DFT results

Compound	Space group	System	Method	Result
CaGa2Mg2N4	Cm, #8	600 K	r2SCAN meta-GGA	a-axis phonon thermal conductivity κ_ph 3.5 W m⁻¹ K⁻¹; lattice thermal conductivity κ_l in the b direction 6.6 W m⁻¹ K⁻¹; lattice thermal conductivity along the c axis 3.9 W m⁻¹ K⁻¹
AsCoO4	I4_1md, #109	600 K	r²SCAN+U	lattice thermal conductivity 16 W m⁻¹ K⁻¹; lattice thermal conductivity κ_l in the absence of isotopic disorder 16 W m⁻¹ K⁻¹; phonon thermal conductivity for a grain size of 100 nm 11 W m⁻¹ K⁻¹; thermal diffusivity α (lattice only) 3.8 mm²/s; ρc_v 4.10 MJ/(m³ K); heat-capacity-weighted phonon–phonon linewidth in per cent of frequency 1.5
BiCa2OSbSr2	I4mm, #107	300 K	r²SCAN+rVV10	lattice thermal conductivity 3.4 W m⁻¹ K⁻¹; lattice thermal conductivity κ_l in the absence of isotopic disorder 3.4 W m⁻¹ K⁻¹; phonon thermal conductivity for a grain size of 100 nm 2.2 W m⁻¹ K⁻¹; thermal diffusivity α (lattice only) 2.4 mm²/s; ρc_v 1.41 MJ/(m³ K); heat-capacity-weighted phonon–phonon linewidth in per cent of frequency 2.6
AlCuGeS4	I-4, #82	300 K	r2SCAN meta-GGA	lattice thermal conductivity 9.2 W m⁻¹ K⁻¹; lattice thermal conductivity κ_l in the absence of isotopic disorder 9.4 W m⁻¹ K⁻¹; phonon thermal conductivity for a grain size of 100 nm 4.0 W m⁻¹ K⁻¹; thermal diffusivity α (lattice only) 5.1 mm²/s; ρc_v 1.80 MJ/(m³ K); heat-capacity-weighted phonon–phonon linewidth in per cent of frequency 1.7